Compound & Symmetry & Case & Method & Remark & Result \\
\hline
NaScCl$_{4}$ (sodium scandium chloride) & Pbcn & - & r2SCAN+rVV10 & - & enthalpy of formation -2.39 eV/atom \\
RuYGeSi & P2$_{1}$/m & - & DFT (r2SCAN) & - & average interband ε₂ between 800 and 2500 nm 20 \\
Sc$_{2}$ZrCuO (scandium zirconium copper oxide) & P4/mmm & - & DFT (r2SCAN) & - & interband imaginary permittivity ε″ at 3 eV 8.8; interband imaginary permittivity ε″ at 5 eV 9.0 \\
Cd2HgS3 & Cmc21 & (100) surface, 6.2 Å film & PET-OMAD-S (machine-learned potential) & - & surface energy σ 0.40 J m⁻² \\
Cmc21 Bi2SiO5(100) on P2/c GdTaO4(001) & - & - & r2SCAN+rVV10 with HSE06 band edges & 4f levels left out & E$_{v}$(Bi$_{2}$SiO$_{5}$) - E$_{v}$(GdTaO$_{4}$) 0.262 eV; E$_{c}$(Bi$_{2}$SiO$_{5}$) - E$_{c}$(GdTaO$_{4}$) -1.60 eV \\
Ca$_{3}$SnSe$_{4}$ (calcium tin selenide) & P4/mmm & (001) in-plane biaxial strain of -1.6% & AM05 & - & volume per atom 25.5 Å³ per atom \\
Na$_{5}$NpO$_{6}$ (sodium neptunium oxide) & C2/m & (100) in-plane biaxial strain of +2.25% & SOGGA11 & - & calculated direct gap E$_{g}$,dir 1.384 eV \\
Ca-Y-Pd-Al compound CaYPd$_{4}$Al$_{2}$ & P-6m2 & - & DFT (r2SCAN) & - & shear modulus 33.6 GPa; Young's modulus E 88.8 GPa; lateral contraction ratio ν 0.32; mass per unit volume 6.62 g/cm^3; bulk modulus −V(∂P/∂V) 79.9 GPa; elastic anisotropy index Aᵁ 0.17 \\
AuBeAgSiTe$_{4}$ & I-4 & temperature: 300 & Boltzmann equation in r2SCAN & - & isotropic average of the lattice thermal conductivity tensor at room temperature (Boltzmann transport, r2SCAN meta-GGA) 0.53 W/m·K; minimum over directions of the lattice thermal conductivity κ$_{l}$ at room temperature from r2SCAN Boltzmann transport 0.40 W/m·K; max-to-min anisotropy ratio of the phonon thermal conductivity at room temperature from r²SCAN BTE calculations 1.50; r2SCAN BTE mode-averaged phonon linewidth normalized by frequency at room temperature 6.55 %; fraction of the phonon thermal conductivity carried by interband tunneling at room temperature (r2SCAN BTE) 21.54 % \\
PuWC$_{2}$ (plutonium tungsten carbide) & Pnma & - & DFT (r2SCAN) & - & shear modulus 134 GPa; Young's modulus E 333 GPa; lateral contraction ratio ν 0.24; mass per unit volume 14.4 g/cm^3; bulk modulus −V(∂P/∂V) 213 GPa; elastic anisotropy index Aᵁ 0.19 \\
ScTa$_{3}$C$_{3}$ (scandium tantalum carbide) & Cmcm & (110) facet & DFT (PBEsol) & - & work function Φ 3.23 eV \\
ThFe4P12 & Im-3 & - & DFT (r2SCAN) & - & enthalpy of formation -0.60 eV/atom \\